First-principles data

compound  space group  system  functional  result
C16H4Cl4N4  P-1  at 1.5 GPa  HSE06+D3  d_max from Cl to its first coordination shell 1.700 Å; volumetric change -10.07 %
CuClI  P-1  uniaxially strained by +0.75% along [100]  r2SCAN+D3(BJ)  d_max from Cl to its first coordination shell 2.308 Å; mean strain normal to the load axis -0.144 %